Calculated properties

DFT (r2SCAN) predicts that PtSnS (Pca21) has a Kurtz–Perry effective second-harmonic generation coefficient d_KP of 45.3 pm/V, a largest nonlinear optical coefficient d with fundamental and second harmonic polarised in the same direction of 108 pm/V and a Miller's ratio of 0.011 pm/V.
HSEsol gives a neutral vacancy on the gallium sublattice (V_Ga) (11-fold site) in Pt6Ga8Si (R-3) (30 atoms per supercell) a DOS within ~0.4 eV of E_F of 0.192 states/eV per atom.
DFT (r2SCAN) gives AgCrHfS4 (Imma) an rms displacement u_rms of Ag along [100] at T = 298 K of 0.123 Å, a root mean square displacement (RMSD) of Ag along the crystallographic b axis at 298 K of 0.113 Å, an rms thermal displacement of Ag atoms parallel to c at 298 K of 0.125 Å, an rms displacement u_rms of Cr along [100] at T = 298 K of 0.082 Å, a root mean square displacement (RMSD) of Cr along the crystallographic b axis at 298 K of 0.087 Å and an rms thermal displacement of Cr atoms parallel to c at 298 K of 0.086 Å.
DFT (r2SCAN) predicts that MgHg2ZnO4 (Cm) has an E_f of -1.22 eV atom⁻¹.
r²SCAN+rVV10 gives single-layer WSSe (Se side down) on a VN (100) electrode an energy per unit area to separate the interface into unrelaxed slabs of 0.535 J/m², an interlayer distance of 3.08 Å, a contact work function of 3.78 eV and a vacuum-level shift ΔE_vac upon sheet adsorption of 0.803 eV.
hybrid DFT (HSE06) gives Li2MgFeF6 (P1) a calculated minimum direct band gap of 4.39 eV.
DFT (r2SCAN) predicts that La2YSnO (P4/mmm) has an average interband ε₂ between 800 and 2500 nm of 29.
r²SCAN+rVV10 with HSE06 band edges gives substitutional nitrogen on the sulfur site (N_S) in DyPSe3S (P-1) (under the most favorable growth conditions for the defect) an energy of defect formation with the Fermi level at the gap centre of 1.56 eV.
DFT (r2SCAN) gives Cd3Hg2SeTe4 (I-4m2) (remark: without LO-TO splitting) a highest phonon wavenumber at q = 0 (without LO–TO splitting) of 156 cm-1.
r²SCAN+U predicts that CsBa2Mn2F11 (I4/mmm) has a Néel temperature of 4.0 K, a mean-field estimate of the ordering temperature of 103 K, a θ_CW of -98 K, a spin-wave bandwidth of 4.7 meV, a fastest spin-wave speed of 2.9 km/s and a minimum magnon velocity v_min of 0.87 km/s.
r²SCAN+rVV10 gives LaMgGeBr (R-3m) a bulk/shear modulus ratio of 1.50, a longitudinal speed of sound of 3.64 km/s, a transverse acoustic velocity of 2.16 km/s, a mean acoustic wave velocity of 2.39 km/s, a Debye temperature of 233 K and a minimum lattice thermal conductivity κ_min of 0.47 W/mK.
DFT (r2SCAN) predicts that BaLa3(BO3)4 (R32) has a barium 5p occupation number per atom of 5.9, an occupied Ba 5p band center relative to the Fermi level of -10.37 eV, a lanthanum 5d occupation number per atom of 1.1, an occupied La 5d band center relative to the Fermi level of -2.96 eV, a lanthanum 4f occupation number per atom of 0.2 and an occupied La 4f band center relative to the Fermi level of -1.80 eV.
r²SCAN+rVV10 predicts that C15H10ClFO (P-1) has a carbon 2p occupation number per atom of 2.8, a mean energy of the filled carbon 2p states measured from the valence band edge of -4.86 eV, a hydrogen 1s occupation number per atom of 0.7, a mean energy of the filled hydrogen 1s states measured from the valence band edge of -5.85 eV, an oxygen 2p occupation number per atom of 4.6 and a mean energy of the filled oxygen 2p states measured from the valence band edge of -2.93 eV.
r²SCAN + spin-orbit coupling gives pyrargyrite (silver thioantimonite) (remark: The undoped crystal's own electrons and holes change the coefficient by 10 μV/K or more up to 10¹⁸ per cm³ at 900 K, and the second set's often at heavier doping and lower temperature too. Those values hang on the gap, and on giving electrons and holes the same relaxation time. r2SCAN usually makes a gap too narrow. HSE06 gives these bands a gap of 1.44 eV) an intrinsic carrier concentration at 600 K of 5.5e+15 cm^-3 and an intrinsic carrier concentration at 900 K of 2.4e+17 cm^-3.
r²SCAN+rVV10 gives Ag2HgSiTe2Se2 (C2) a mean Ag Bader volume of 23.4 Å^3, a mean Hg Bader volume of 28.1 Å^3, a mean Si Bader volume of 12.5 Å^3, a mean Te Bader volume of 36.1 Å^3 and a mean Se Bader volume of 30.7 Å^3.
r²SCAN+rVV10 with HSE06 band edges predicts that Pt2Si (101) [I4/mmm] on MnTe (0001) [P63/mmc] (remark: this method failed a lab check: a barrier's change between two metals on one substrate) has an n-type Schottky barrier of 0.98 eV and a p-type Schottky barrier of 0.08 eV.